Within r2SCAN, LiY2Al3 (P63/mmc) is found to have a magnetic moment of 0.00 μB/formula unit.

intermetallic TiCo3 (I4/mmm, No. 139) was studied in LDA, where its magnetic moment equals 2.72 μB/formula unit.

Within PBE+U, cesium iron hafnium fluoride (Cs2Fe3HfF12) (C2/m, No. 12) (remark: another spin order may be lower) is found to have a magnetic moment of 4.00 μB/formula unit.

Within r2SCAN, calcium rhodium antimonide (CaRhSb2) (P4/nmm, No. 129) is found to have a magnetic moment of 0.3 μB/formula unit.

TlTaF6 (R-3) was studied in r2SCANh, where its magnetic moment equals 0.00 μB/formula unit.

intermetallic MnPt2Au (P4/mmm, No. 123) was studied in r2SCAN, where its magnetic moment equals 4.50 μB/formula unit.

intermetallic CaBi2 (Cmcm, No. 63) was studied in r2SCAN, where its magnetic moment equals 0.00 μB/formula unit.

intermetallic W4Ni2Rh3Ir7 (P-4m2, No. 115) was studied in r2SCAN (remark: the magnetic order is undecided), where its magnetic moment equals 0.00 μB/formula unit.

barium silver arsenide (BaAg2As2) (I4/mmm, No. 139) was studied in r2SCAN+rVV10, where its magnetic moment equals 0.00 μB/formula unit.

Within r2SCAN, magnesium cadmium oxide (Mg2CdO3) (P-3m1, No. 164) is found to have a magnetic moment of 0.00 μB/formula unit.

CrSn2 (Fddd) was studied in r2SCAN (remark: not the ground state), where its magnetic moment equals 3.12 μB/formula unit.

Within B3LYP, perovskite sodium trifluoromanganate (remark: in its own antiferromagnetic order) is found to have a magnetic moment of 0.00 μB/formula unit.